MnAu3Al2 intermetallic in Cmmm, orthorhombic
functional: DFT (r2SCAN)
Fermi-level density of states: 0.29 per eV per atom

HfCoAs2 (hafnium cobalt arsenide) in P4/nmm, tetragonal
functional: DFT (r2SCAN)
magnetic polarization J: 0.19 T
P(E_F): -12 %

Mg3SeS2 in Cc, electrons
functional: HSE06+SOC
maximum S²σ/τ at 300 K: 4.9 ×10¹⁰ W/(m K² s)
maximum S²σ/τ at 600 K: 17 ×10¹⁰ W/(m K² s)
maximum S²σ/τ at 900 K: 33 ×10¹⁰ W/(m K² s)

Na2Mn2TiSe6 (sodium manganese titanium selenide) in C2/m, monoclinic
functional: r²SCAN shifted to the HSE06 gap
calculated absorption onset energy minus bandgap: 0.14 eV
absorption threshold for vertical transitions at α = 10 μm⁻¹: 0.81 eV
optical absorption coefficient for vertical transitions at a wavelength of 589 nm: 24 per μm
ideal solar cell efficiency for a 0.5 μm thick absorber with direct absorption only: 18.4 %

Cu2CdSiTeSe3 in Cm, monoclinic
functional: DFT (r2SCAN)
κ_ph,a (300 K, r2SCAN BTE): 3.31 W/m·K
κ_lat,b (300 K, BTE, r2SCAN): 3.44 W/m·K
lattice thermal conductivity along the c axis at 300 K (BTE, r2SCAN): 2.97 W/m·K
phonon mean free path at 50% cumulative lattice thermal conductivity at 300 K (BTE, r2SCAN): 147.8 nm
r2SCAN-BTE orientationally averaged lattice thermal conductivity at 300 K in the isotopically pure limit: 3.26 W/m·K
4-phonon to total scattering rate ratio for heat-carrying modes (phonon BTE, r2SCAN, 300 K): 14.4 %

yttrium oxybromide (YOBr) in P4/nmm, tetragonal
functional: HSE06+D3
length of lattice vector a: 3.818 Å
c: 8.540 Å
D_calc: 4.929 g/cm^3
mean nearest-neighbour (NN) spacing: 2.531 Å
expt.: a = 3.838, c = 8.241 Å

GaSi4Te in R3m
functional: hybrid DFT (HSE06)
calculated band gap: 1.15 eV

rhombohedral Rb2KCu3As2 in R-3m, No. 166, neutral antisite K on the Rb sublattice, 32-atom cell, from the pure elements
functional: PET-MAD-S 1.6 (machine-learned potential)
formation enthalpy: -0.16 eV

orthorhombic yttrium pentaphosphate
functional: DFT (r2SCAN)
average Bader volume per Y atom: 12.3 Å^3
average Bader volume per P atom: 2.9 Å^3
average Bader volume per O atom: 15.7 Å^3

CaLa2HfP4 in P2/m
functional: DFT (r2SCAN)
remark: metallic, and in good metals electrons carry most of the heat
Pugh's ratio B/G: 1.58
compressional wave velocity: 5.34 km s⁻¹
v_t: 3.13 km s⁻¹
average sound speed v_avg: 3.47 km s⁻¹
θ_Debye: 358 K
κ_min: 0.77 W/m·K

RbSnTe2 in I4/mcm
functional: r²SCAN+rVV10
D_calc: 5.28 g/cm^3
energy relative to the most stable decomposition products: 36 meV/atom
cohesive energy E_c: 3.00 eV/atom
D(E_F): 0.27 per eV per atom

Sr2ZnSbO6 in R-3
functional: DFT (r2SCAN)
hyperbolic bandwidth: 0.00 eV
average interband ε₂ between 800 and 2500 nm: 4.1